Calculated properties

formula  symmetry  case  theory  result
MnPd2O6  Pnnm  -  r2SCAN meta-GGA  separation of the two highest valence bands in the VBM spin channel 0.00 eV
magnesium tetraborate (MgB₄O₇)  Cmcm  at 300 K  r2SCAN meta-GGA  lattice contribution to the thermal conductivity along a within one grain of size 100 nm 14 W/mK; phonon thermal conductivity in the b direction inside one 100 nm grain 15 W/mK; intragranular κ_lat along the c axis (grain size 100 nm) 23 W/mK